Computed values

According to r2SCAN+rVV10, LiGa₆Si (space group Cmce) has a unit cell volume (Z = 8) of 1293 Å³ and a volume per atom of 20.20 Å³.
According to LDA, SnO (space group Pmn2₁) has a cell volume V (Z = 2) of 70.86 Å³.
At the PET-OMat-S (machine-learned potential) level, CaNiSi2 (space group R-3m) shows a volume of the unit cell (hexagonal axes) of 211.1 Å³ and a number of atoms in the cell of 12.
According to r²SCAN, NiRe2O6 (space group P42/mnm) has a unit cell volume (Z = 2) of 185.2 Å³.
At the GFN1-xTB (tight binding) level, In₇P₅As₂ (space group I4̄m2) shows a unit cell volume (28 atoms) of 755.4 Å³.
At the GGA-PBEsol level, Hf3MoW2N6 (space group R32) shows a volume of the conventional unit cell (hexagonal axes, Z = 3) of 445.7 Å³.
At the r²SCAN level, V₃P (space group I4̄) shows a conventional cell volume (32 atoms) of 407.4 Å³.
According to r²SCAN, HT-LiCoO₂ has a unit-cell volume (hexagonal axes) of 95.30 Å³, a number of atoms in the cell of 12 and a volume per atom of 7.942 Å³.